Computed values

| Compound | Space group | System | Functional | Remark | Result |
|---|---|---|---|---|---|
| CaPd2Sb2 | I4/mmm, #139 | - | DFT (r2SCAN) | - | electrons per atom (filled shells, Pd 4d) 9.4; band centre from the Fermi level (filled shells, Pd 4d) -3.32 eV; electrons per atom (filled shells, Sb 5s) 1.6; band centre from the Fermi level (filled shells, Sb 5s) -10.04 eV; electrons per atom (filled shells, Sb 5p) 3.7; band centre from the Fermi level (filled shells, Sb 5p) -3.65 eV |
| Ba2LaNbO6 | R-3 | +1.6% biaxial strain in the (0001) plane | GAM | - | theoretical band gap 3.22 eV |
| α-BaZr(PO4)2 | C2/m, #12 | - | r2SCAN+rVV10 | - | magnetic moment 0.00 μB per atom |
| C222_1 Y3TaO7(110) covered by P4_2/mnm RuO2(110) | - | - | r2SCAN+rVV10 | this method failed a lab check: work of separation | work of separation 1.70 J/m² |